{"compound": "tetragonal CrMn2Ni9", "space_group": "P4/mmm", "method": "r²SCAN", "imaginary part of the interband dielectric function at 3 eV": 21, "imaginary part of the interband dielectric function at 5 eV": 5.2}
{"compound": "monoclinic Ti2V2C3", "space_group": "C2/m", "method": "r²SCAN", "reflectance (λ = 450 nm) [%]": 44, "reflectance (λ = 550 nm) [%]": 47, "reflectance (λ = 633 nm) [%]": 51, "reflectance (λ = 650 nm) [%]": 52}
{"compound": "GdCu4Tl", "space_group": "F-43m", "method": "r²SCAN", "volume per atom [Å^3/atom]": 15.8}
{"compound": "zircon-type ZrSiO4", "system": "N substituting for O", "method": "r2SCAN with HSE06 band edges", "N_unpaired (q = -1)": 0.00}
{"compound": "triclinic GeAsP", "space_group": "P1", "method": "r2SCAN+rVV10", "ΔHf [eV/atom]": 0.06}
{"compound": "orthorhombic Y3Mg4Au4", "space_group": "Immm", "method": "r²SCAN", "principal EFG component Vzz at the Mg site [×10²¹ V/m²]": -1.13, "Mg quadrupolar asymmetry parameter ηQ": 0.44, "Mg quadrupolar coupling magnitude [MHz]": 5.44, "highest-frequency Mg NQR line [MHz]": 1.57}
{"compound": "TlInGa2I4", "space_group": "P2/m", "method": "r2SCAN+rVV10", "m*h,b [m_0]": 0.24, "hole mass mh at 13 degrees from [10−1] [m_0]": 0.26, "hole mass mh at 12 degrees from [101] [m_0]": 0.31}
{"compound": "rhombohedral GaRhO3", "space_group": "R-3", "method": "r2SCAN + SOC", "valence-band spin splitting [meV]": 0.00, "linear spin-splitting coefficient for holes [eV Å]": 0.00, "conduction-electron spin splitting [meV]": 0.00, "spin-splitting coefficient αCB [eV Å]": 0.00}